Simulation summary

With r²SCAN, we obtain for Sr₂Pt₄Zn₃Sb in P4̄m2 an electrons per atom (filled shells, Sb 5p) of 3.8 and a band centre from the Fermi level (filled shells, Sb 5p) of -3.98 eV. Calculations on C30H8F10N4 in P-1 with r²SCAN+rVV10 yield an electrons per atom (filled shells, F 2p) of 5.0 and a band centre from the valence band top (filled shells, F 2p) of -7.72 eV.